AlPSZn (R3m)
functional: DFT-r2SCAN
quadrupole coupling size (Al): 6.05 MHz
highest NQR line (Al): 1.82 MHz
field gradient Vzz (P): 0.58 ×10²¹ V/m²
field gradient's asymmetry (P): 0.00
field gradient Vzz (S): 0.45 ×10²¹ V/m²
field gradient's asymmetry (S): 0.00

Y4MgIn2 (R-3m)
functional: DFT-r2SCAN
quadrupole coupling size (In): 2.67 MHz
highest NQR line (In): 0.445 MHz

HfMgSc₂ (R3m)
functional: DFT-r2SCAN
quadrupole coupling size (Hf): 1173 MHz
highest NQR line (Hf): 251 MHz

C₁₀H₁₀Na₂O₈S₂ (P2₁/c)
functional: r2SCAN+rVV10
quadrupole coupling size (S): 1.84 MHz
highest NQR line (S): 1.01 MHz

NbS₈Ti₃ (R3̄m)
functional: r2SCAN+rVV10
quadrupole coupling size (Nb): 35.2 MHz
highest NQR line (Nb): 5.87 MHz

ScTiSnN (P63mc)
functional: DFT-r2SCAN
quadrupole coupling size (N): 0.122 MHz
highest NQR line (N): 0.092 MHz

MnPd₆Sc (P4/mmm)
functional: DFT-r2SCAN
quadrupole coupling size (Mn): 0.727 MHz
highest NQR line (Mn): 0.218 MHz

BaLaMgO₆Ru (I4̄)
functional: DFT-r2SCAN
quadrupole coupling size (La): 58.5 MHz
highest NQR line (La): 12.5 MHz
field gradient Vzz (Mg): 0.158 ×10²¹ V/m²
field gradient's asymmetry (Mg): 0.02
quadrupole coupling size (Mg): 0.761 MHz
highest NQR line (Mg): 0.228 MHz

Fr₃InSb₂ (Ibam)
functional: r2SCAN+rVV10
quadrupole coupling size (Sb): 333 MHz
highest NQR line (Sb): 98.8 MHz

CaScZr2N4 (Imma)
functional: DFT-r2SCAN
quadrupole coupling size (Sc): 4.02 MHz
highest NQR line (Sc): 0.836 MHz

Br₂Cl₄Cs₂U (I4/mmm)
functional: r2SCAN+U
quadrupole coupling size (Br): 44.8 MHz
highest NQR line (Br): 22.4 MHz
field gradient Vzz (Cl): 2.15 ×10²¹ V/m²
field gradient's asymmetry (Cl): 0.41
quadrupole coupling size (Cl): 4.24 MHz
highest NQR line (Cl): 2.18 MHz

Nb₃WZr₂ (R3̄m)
functional: DFT-r2SCAN
quadrupole coupling size (Nb): 33.3 MHz
highest NQR line (Nb): 5.28 MHz
field gradient Vzz (W): 15.6 ×10²¹ V/m²
field gradient's asymmetry (W): 0.00

Ba2ScInTe5 (Cmc21)
functional: r2SCAN+rVV10
quadrupole coupling size (In): 161 MHz
highest NQR line (In): 25.2 MHz

Mg2NiAs2 (P63/mmc)
functional: DFT-r2SCAN
quadrupole coupling size (Ni): 20.3 MHz
highest NQR line (Ni): 10.1 MHz

AlO₆RuSr₂ (Fm3̄m)
functional: DFT-r2SCAN
quadrupole coupling size (Al): 0.403 MHz
highest NQR line (Al): 0.121 MHz
field gradient Vzz (Ru): -0.179 ×10²¹ V/m²
field gradient's asymmetry (Ru): 0.00
quadrupole coupling size (Ru): 1.99 MHz
highest NQR line (Ru): 0.596 MHz

As₂EuNi (Cmcm)
functional: DFT-r2SCAN
quadrupole coupling size (Ni): 7.86 MHz
highest NQR line (Ni): 4.05 MHz

TaCrCo (Imma)
functional: DFT-r2SCAN
quadrupole coupling size (Cr): 6.40 MHz
highest NQR line (Cr): 3.44 MHz
field gradient Vzz (Co): 3.13 ×10²¹ V/m²
field gradient's asymmetry (Co): 0.88
quadrupole coupling size (Co): 31.7 MHz
highest NQR line (Co): 6.24 MHz

SrLaPt (P4/mmm)
functional: DFT-r2SCAN
quadrupole coupling size (La): 42.5 MHz
highest NQR line (La): 9.10 MHz

BaCsF₁₂Fe₃ (C2/c)
functional: r2SCAN+U
quadrupole coupling size (Ba): 56.8 MHz
highest NQR line (Ba): 28.5 MHz

InSe₄Ta₂ (Imm2)
functional: r2SCAN+rVV10
quadrupole coupling size (Ta): 793 MHz
highest NQR line (Ta): 170 MHz

BGa₂Ir₃Mg₃ (P6̄2m)
functional: DFT-r2SCAN
quadrupole coupling size (Ga): 56.1 MHz
highest NQR line (Ga): 28.0 MHz
field gradient Vzz (B): -0.50 ×10²¹ V/m²
field gradient's asymmetry (B): 0.00
quadrupole coupling size (B): 0.491 MHz
highest NQR line (B): 0.246 MHz

CsF₁₂K₂V₃ (P1̄)
functional: r2SCAN+U
quadrupole coupling size (K): 1.25 MHz
highest NQR line (K): 0.663 MHz

BiPd₉Ti₂ (P4/mmm)
functional: DFT-r2SCAN
quadrupole coupling size (Bi): 85.6 MHz
highest NQR line (Bi): 14.3 MHz

KCuHgBr4 (P21/m)
functional: r2SCAN+rVV10
quadrupole coupling size (Cu): 37.5 MHz
highest NQR line (Cu): 19.1 MHz

Bi₄LaPd₄ (I4/m)
functional: r2SCAN+rVV10
quadrupole coupling size (Pd): 89.1 MHz
highest NQR line (Pd): 26.7 MHz
field gradient Vzz (Bi): -45.3 ×10²¹ V/m²
field gradient's asymmetry (Bi): 0.11
quadrupole coupling size (Bi): 462 MHz
highest NQR line (Bi): 76.9 MHz

MgRb₂Te₆Zr₂ (C2/m)
functional: r2SCAN+rVV10
quadrupole coupling size (Mg): 1.58 MHz
highest NQR line (Mg): 0.469 MHz
field gradient Vzz (Zr): -1.80 ×10²¹ V/m²
field gradient's asymmetry (Zr): 0.17
quadrupole coupling size (Zr): 7.66 MHz
highest NQR line (Zr): 2.29 MHz

Hf₃Sb₂Zr₂ (C2/m)
functional: DFT-r2SCAN
quadrupole coupling size (Sb): 108 MHz
highest NQR line (Sb): 31.1 MHz

Li2TiCl6 (R-3)
functional: r2SCAN+rVV10
quadrupole coupling size (Ti): 0.330 MHz
highest NQR line (Ti): 0.071 MHz
field gradient Vzz (Cl): 7.21 ×10²¹ V/m²
field gradient's asymmetry (Cl): 0.04
quadrupole coupling size (Cl): 14.2 MHz
highest NQR line (Cl): 7.12 MHz

CaIO₆Pd (P3̄1c)
functional: DFT-r2SCAN
quadrupole coupling size (I): 50.5 MHz
highest NQR line (I): 13.6 MHz
field gradient Vzz (O): -14.4 ×10²¹ V/m²
field gradient's asymmetry (O): 0.68
quadrupole coupling size (O): 8.90 MHz
highest NQR line (O): 2.48 MHz

AuORb (I4/mmm)
functional: DFT-r2SCAN
quadrupole coupling size (O): 7.26 MHz
highest NQR line (O): 2.14 MHz

Al₉BCaO₁₈Zr (P6₃/m)
functional: DFT-r2SCAN
quadrupole coupling size (Zr): 43.4 MHz
highest NQR line (Zr): 13.0 MHz
field gradient Vzz (B): 2.87 ×10²¹ V/m²
field gradient's asymmetry (B): 0.00
quadrupole coupling size (B): 2.82 MHz
highest NQR line (B): 1.41 MHz

NaSr2ReO6 (P21/c)
functional: DFT-r2SCAN
quadrupole coupling size (Sr): 29.7 MHz
highest NQR line (Sr): 4.92 MHz
field gradient Vzz (Re): -2.78 ×10²¹ V/m²
field gradient's asymmetry (Re): 0.22
quadrupole coupling size (Re): 130 MHz
highest NQR line (Re): 38.8 MHz